| Crystal | Symmetry | System | lab value | Theory | Remark | Result |
|---|---|---|---|---|---|---|
| BaLaYHfO6 | P21 | - | - | r2SCANh | - | computed min. direct gap 5.77 eV; computed E_g (with SOC) 5.74 eV; volumetric mass density 7.14 g/cm3; energy above the lowest-energy combination of other phases 21 meV per atom |
| ordered Sr0.75Ca0.25HfO3 | Pm | aluminum substitutional on hafnium, 2c site (0.99, 0.25, 0.47) | - | r2SCAN with HSE06 band edges | - | ZPL (e⁻ capture at q = 0) 4.72 eV; lattice relaxation energy for electron capture by the 0 charge state 1.22 eV; average phonon energy for electron capture in charge state 0 55 meV; Huang–Rhys factor (lower bound) for electron capture in the 0 charge state 22.2; classical CC-diagram barrier to nonradiative electron trapping by a defect of charge 0 2.50 eV; luminescence band maximum for radiative capture of an electron by the defect with charge 0 3.50 eV |
| defect chalcopyrite CdGa2S4 | - | 300 K | - | DFT-r2SCAN | - | median mean free path Λ of thermal energy carriers 130 nm; median phonon group velocity (heat-carrying modes) 2.3 km/s; median relaxation time of heat-carrying phonons 43 ps |
| Ba2Ca2BiSbS | I4mm | - | - | r2SCAN and r2SCAN+rVV10 | - | electronic contribution to the dielectric constant 8.87; ionic dielectric constant ε_ion 15.3; refraction index 2.98; linear birefringence 0.220; normal-incidence reflectance below the band gap 0.247; optical polarizability 42.9 Å³ per formula unit |
| Y3CSb | P4/mbm | - | - | DFT-r2SCAN | - | Y 4d projected DOS at the Fermi level (states/eV per Y atom) 1.04; C 2p projected DOS at the Fermi level (states/eV per C atom) 0.13; Sb 5s projected DOS at the Fermi level (states/eV per Sb atom) 0.014; Sb 5p projected DOS at the Fermi level (states/eV per Sb atom) 0.060 |
| Sr4As2O | I4/mmm | iron substitutional on strontium, Wyckoff position 4c at (0, 0.5, 0), growth conditions giving the defect its lowest formation energy | - | r2SCAN+rVV10 with HSE06 band edges | - | formation energy E_f of the defect with charge +1 for a Fermi level at the top of the valence band 1.14 eV; formation energy E_f of the defect with charge 0 for a Fermi level at the top of the valence band 1.51 eV; formation energy E_f of the defect with charge -1 for a Fermi level at the top of the valence band 3.21 eV; formation energy E_f of the defect with charge -2 for a Fermi level at the top of the valence band 5.69 eV |
| MoO2 (molybdenum oxide) | Fm-3m | (311) face, 8.9 Å slab | - | DFT-HSE06 | - | maximum local spin moment 1.442 Bohr magnetons |
| Ta2VO6 | P-31m | - | - | r2SCAN+U | - | unsigned quadrupole coupling constant (QCC) of V 0.471 MHz; max. NQR freq. (V) 0.101 MHz; principal EFG component V_zz at the O site 2.26 ×10²¹ V/m²; η_Q(O) 0.51; unsigned quadrupole coupling constant (QCC) of O 1.40 MHz; max. NQR freq. (O) 0.402 MHz |
| intermetallic Cr3Ir5 | Cmmm | - | - | DFT-r2SCAN | - | total magnetic moment per atom 0.1 Bohr magnetons per atom |
| 4H-SiC | - | complex formed by a boron substitutional on carbon and a phosphorus substitutional on silicon | - | DFT-HSE06 | - | total spin moment for q = +1 1 Bohr magnetons; total spin moment for q = 0 0 Bohr magnetons |
| Fe14CoSi | Cmmm | - | - | DFT-r2SCAN | - | logarithmic derivative of the magnetic moment with respect to volume 0.62; incompressibility K 177 GPa |
| U2RhC2 (uranium rhodium carbide) | I4/mmm | - | - | DFT-r2SCAN | - | colour parameter L* 76; a* (CIELAB colour) 1; color parameter b* 0.00; chroma C* 1 |
| SrTi(BO3)2 | R-3 | - | - | DFT-r2SCAN | - | total magnetic moment per atom 0.0 Bohr magnetons per atom |
| Hf2VS6 (hafnium vanadium sulfide) | R-3 | under biaxial strain of -1.5% in the (0001) plane | - | rev-vdW-DF2 | - | computed E_gap 0.0 eV |
| Sr3Lu4O9 | R3 | - | - | DFT-r2SCAN | - | ordinary refractive index 1.922; refractive index n_c (E ∥ c) 1.951 |
| LiCeSn2 | Cmcm | - | - | DFT-r2SCAN | - | DOS at the Fermi level (SOC included) 0.39 per eV per atom |
| Ag2ZnGeS2Se2 | Fmm2 | - | - | PET-OMAD-S (machine-learned potential) | - | lowest zone-centre optic mode frequency (negative when imaginary) 42.65 cm⁻¹ |
| GaSb (gallium antimonide) | - | complex formed by a zinc substitutional on gallium and a missing antimony atom | - | DFT-r2SCAN | - | metastable (2+/+) thermodynamic transition level above the valence band edge 0.01 eV; metastable (0/-) thermodynamic transition level above the valence band edge 0.41 eV |
| Y5AgTe4 (yttrium silver telluride) | I4/m | - | - | r2SCAN+rVV10 | - | DOS at the Fermi level (SOC included) 0.33 per eV per atom |
| Ta2V3Cr | R-3m | - | - | DFT-r2SCAN | - | unsigned quadrupole coupling constant (QCC) of V 3.28 MHz; max. NQR freq. (V) 0.699 MHz; principal EFG component V_zz at the Cr site 2.80 ×10²¹ V/m²; η_Q(Cr) 0.00; unsigned quadrupole coupling constant (QCC) of Cr 10.2 MHz; max. NQR freq. (Cr) 5.08 MHz |
| B-Ta2O5 | - | fluorine substitutional on oxygen, site (0.11, 0.45, 0.97), multiplicity 8, Wyckoff letter f | - | r2SCAN with HSE06 band edges | further charges may be stable | unpaired electron count at charge +1 0.00; unpaired electron count at charge 0 1 |
| MgAl2O4(110) (Fd-3m)/SrF2(110) (Fm-3m) interface | - | - | - | r2SCAN+rVV10 | - | interface separation energy 1.05 J/m2; minimum distance across the interface d_min 1.80 angstrom; interface dipole Δ 1.34 eV |
| intermetallic Zr3VRu4 | P4/mmm | - | - | DFT-r2SCAN | metallic, and in good metals electrons carry most of the heat | bulk-to-shear modulus ratio 2.36; speed of longitudinal sound waves 5.83 km/s; transverse elastic wave velocity v_t 3.03 km/s; average sound velocity 3.39 km/s; Debye temperature (Θ_D) 398 K; κ_L,min 1.0 W/m·K |
| LaScC (lanthanum scandium carbide) | Pmmn | - | - | r2SCAN+rVV10 | - | average Bader volume of La 35.3 Å³; average Bader volume of Sc 14.3 Å³; average Bader volume of C 19.5 Å³ |
| Pt2Te3 (platinum telluride) | R-3m | 600 K | - | r2SCAN+rVV10 | - | cubic-to-harmonic force ratio in percent at classical thermal displacements 25; four-phonon percentage of the total scattering rate of heat-carrying phonons 13; percentage contribution of tunneling to thermal conductivity 3 |
| MgS2 (magnesium sulfide) | Pa-3 | under biaxial strain of -2% in the (001) plane | - | DFT-PBEsol | - | lowest zone-centre optic mode frequency (negative when imaginary) 110.1 cm⁻¹; direction-averaged lattice contribution to the thermal conductivity at 300 K 10.37 W/m·K; mean phonon thermal conductivity κ_ph at 300 K, excluding phonon-isotope scattering 10.56 W/m·K |
| PbBi2Nb2O9 (lead bismuth niobium oxide) | Cmc2_1 | - | - | DFT-r2SCAN | - | modulus of rigidity (G) 41.8 GPa; modulus of elasticity in tension 104 GPa; Poisson's ratio 0.24; volumetric mass density 8.04 g/cm3; incompressibility K 64.7 GPa; universal anisotropy index A^U 1.4 |
| CdF2 (cadmium fluoride) | P4_2/mnm | - | CdF2 (Fm-3m): band gap = 8.0 eV (approximate value) | an optimally tuned hybrid with spin-orbit coupling | - | computed E_gap 7.6 eV |
| MnSe2O5 | Pbcn | - | - | r2SCAN+U | - | r.m.s. amplitude of vibration of manganese parallel to the a axis at 298 K 0.103 angstrom; root mean square displacement (RMSD) of Mn along the crystallographic b axis at 298 K 0.092 angstrom; u_rms,∥c(Mn, 298 K) 0.092 angstrom; r.m.s. amplitude of vibration of selenium parallel to the a axis at 298 K 0.088 angstrom; root mean square displacement (RMSD) of Se along the crystallographic b axis at 298 K 0.093 angstrom; u_rms,∥c(Se, 298 K) 0.106 angstrom |
| intermetallic Co5Rh | Amm2 | - | - | DFT-r2SCAN | - | smallest cobalt–cobalt separation d_min 2.42 angstrom; Co–Rh nearest-neighbor distance 2.52 angstrom |
| intermetallic Sr2AgHg | Amm2 | - | - | r2SCAN+rVV10 | - | volumetric mass density 6.30 g/cm3; energy above the lowest-energy combination of other phases 18 meV per atom; cohesive energy 2.36 eV atom⁻¹; total DOS at the Fermi energy 0.64 per eV per atom |
| NaAgO2 (sodium silver oxide) | C2/c | - | - | GW (G0W0 from r2SCAN) | - | computed direct band gap 3.620 eV |